{"formula": "TlLaCu6O8", "sg": "Fm-3m", "xc": "r²SCAN+U", "mass density [g/cc]": 6.70}
{"formula": "Co2Si", "sg": "Pnma", "xc": "BEEF-vdW, with its ensemble's spread", "formation energy per atom [eV atom⁻¹]": -0.39, "experimental value": "formation enthalpy = -27.6 kcal/mol (Co2Si type, orthorhombic)"}
{"formula": "orthorhombic vanadium(III) metaphosphate", "sg": "P2_12_12_1", "xc": "r²SCAN+U shifted to the HSE06 gap", "refractive index extrapolated to infinite wavelength": 1.64, "ion-clamped dielectric constant": 2.68, "n at 589 nm": 1.65, "Δn(λ → ∞)": 0.032, "589 nm birefringence": 0.037, "Abbe number V_d": 53}
{"formula": "monoclinic CrRh3As4", "sg": "Pm", "xc": "r²SCAN", "magnetic moment per atom [μ_B/atom]": 0.00}